Calculated properties

* rhombohedral NaNdS₂ (space group R3̄m, No. 166), T = 600 K: DFT-r2SCAN a-axis κph within one 100 nm crystallite 1.7 W/m·K, intragrain lattice thermal conductivity along b for a grain size of 100 nm 1.7 W/m·K, κL ∥ c (within one 100 nm grain) 0.61 W/m·K
* PrTaO4 (space group P21/c), at 600 K: DFT-r2SCAN a-axis κph within one 100 nm crystallite 1.3 W/m·K, intragrain lattice thermal conductivity along b for a grain size of 100 nm 1.6 W/m·K, κL ∥ c (within one 100 nm grain) 2.3 W/m·K
* trigonal Cd₅Te₄Se (space group P3m1, No. 156), T = 300 K: r²SCAN+rVV10 a-axis κph within one 100 nm crystallite 1.9 W/m·K, intragrain lattice thermal conductivity along b for a grain size of 100 nm 1.9 W/m·K, κL ∥ c (within one 100 nm grain) 1.3 W/m·K
* orthorhombic Sr₃AsN (space group Pnma, No. 62), T = 300 K: r²SCAN+rVV10 a-axis κph within one 100 nm crystallite 1.3 W/m·K, intragrain lattice thermal conductivity along b for a grain size of 100 nm 1.6 W/m·K, κL ∥ c (within one 100 nm grain) 1.4 W/m·K